| Crystal | Space group | Method | Result |
|---|---|---|---|
| O12Tm2W3 | No. 32 | r2SCANh | cell volume per atom 16.1 Å³/atom |
| NaO8V4 | No. 8 | HSE06 hybrid DFT | maximum absolute site-projected moment within V spheres 1.45 μ_B |